[r2SCAN] K2H2AlOF5 [Cmcm], In substituting for Al, 1 in 4: substitution energy = 4.73 eV